DFT results

Calculations on HfWO4 in P-1 with r²SCAN yield a unit-cell volume (Z = 2) of 138.8 Å³ and a volume per atom of 11.57 Å³.
With r2SCAN+rVV10, we obtain for rhombohedral Ir₃OsS₃Sb₃Te₂ in R3, #146 a volume of the unit cell (hexagonal axes, 36 atoms) of 702.4 Å³.
Calculations on hcp Sc with revPBE yield a unit cell volume (2 atoms) of 50.83 Å³.
With HISS+SOC, we obtain for trigonal Pb₃S₂Se₄Sn₃ in P-3m1, #164 a unit-cell volume (12 atoms) of 321.5 Å³.
With r²SCAN, we obtain for monoclinic CrS₂Sb in C2/m, #12 a cell volume V (8 atoms) of 167.9 Å³.
Calculations on Au3Ag5 in I-4m2 with PBEsol yield a cell volume of 268.0 Å³ and a number of formula units Z of 2.
Calculations on HfIrNiSi2 in Cccm with LDA yield a cell volume V (20 atoms) of 279.0 Å³.
With HSE06, we obtain for Cs2PdBr4 in I4/mmm a cell volume of 620.8 Å³ and a number of atoms in the cell of 14.
Calculations on hexagonal In₄Mg₆Sr in P-6m2, #187 with r2SCAN+rVV10 yield a unit cell volume of 275.7 Å³ and a number of atoms in the cell of 11.
With PBEsol, we obtain for tetragonal Au₂Cd₂La in I4/mmm, #139 a volume of the unit cell (10 atoms) of 227.1 Å³.
With PBEsol, we obtain for trigonal Al₃FeNi₂ in P-3m1, #164 a volume of the unit cell (6 atoms) of 69.68 Å³.
With r2SCAN+U, we obtain for CoMnO3 in R3c a unit cell volume (hexagonal axes) of 287.1 Å³ and a number of formula units Z of 6.
With SevenNet-0 (machine-learned potential), we obtain for trigonal GeO₆SrTe in P312, #149 a volume of the unit cell of 126.1 Å³, a number of atoms in the cell of 9 and a volume per atom of 14.01 Å³.
With r²SCAN, we obtain for tetragonal AlLa₂O₆Sc in P4/mmm, #123 a unit-cell volume of 121.1 Å³, a number of formula units Z of 1 and a volume per atom of 12.11 Å³.
With r²SCAN, we obtain for tetragonal B₈Zr in I4/mmm, #139 a unit cell volume of 531.4 Å³, a number of atoms in the cell of 54 and a volume per atom of 9.840 Å³.
Calculations on Ra4SrAu2O8 in I4/mmm with r²SCAN yield a unit-cell volume of 547.2 Å³ and a number of atoms in the cell of 30.